DFT results

According to HSE03+SOC, Mo2Ru3Ir2Rh (Amm2) has a volume of the unit cell (Z = 2) of 221.9 Å³ and a volume per atom of 13.87 Å³.

At the r²SCAN level, BaPt6Ga12 (R-3m, No. 166) shows a unit cell volume (hexagonal axes, 57 atoms) of 998.1 Å³.

At the AM05 level, manganese telluride (P6_3/mmc, No. 194) shows a volume of the conventional unit cell (Z = 2) of 86.47 Å³.

At the MACE-MPA-0 (machine-learned potential) level, YRu2P2 (I4/mmm, No. 139) shows a cell volume V of 159.2 Å³, a number of formula units Z of 2 and a volume per atom of 15.92 Å³.